## triclinic C34H42N6NiS4 (space group P-1, #2)
DFT-LDA results
remark: doubtful: the cell isn't fully relaxed
cell volume: 801.3 Å³
number of formula units Z: 1

## Al3SbTe2 (space group Immm)
PET-OMAD-S (machine-learned potential) results
cell volume: 283.1 Å³
number of atoms in the cell: 12